{"formula": "O8SnTi2Zr", "sg": "Pmm2, orthorhombic", "xc": "PW91", "cell volume (12 atoms) [Å³]": 132.1}
{"formula": "La6Ir3Ag", "sg": "P21/m", "xc": "r2SCAN", "cell volume (Z = 2) [Å³]": 606.4}
{"formula": "LiHgPb2", "sg": "P4/mmm", "xc": "r2SCAN", "cell volume [Å³]": 198.3, "number of atoms in the cell": 8, "volume per atom [Å³]": 24.79}
{"formula": "DyFeGe2", "sg": "P21/m, monoclinic", "xc": "r2SCAN", "cell volume (8 atoms) [Å³]": 145.0}